Compound  Space group  Functional  Result
Ge2PdSn3Y3  P-62m, no. 189  r2SCAN meta-GGA  yttrium electric field gradient (Vzz) -1.86 ×10²¹ V/m²; ηQ(Y) 0.63; palladium electric field gradient (Vzz) -4.07 ×10²¹ V/m²; ηQ(Pd) 0.00; unsigned quadrupole coupling constant (QCC) of Pd 65.0 MHz; Pd NQR frequency ν_NQR (highest line) 19.5 MHz
S4Ta  C2/c, no. 15  r2SCAN+rVV10  electron density-of-states effective mass 1.1 m₀; Nc at room temperature 3.1e+19 per cm³; energy separation to the next conduction band 0.26 eV; hole effective mass 0.73 m₀; DOS effective mass m*_DOS (holes) 2.7 m₀; hole effective density of states (Nv) at room temperature 1.1e+20 per cm³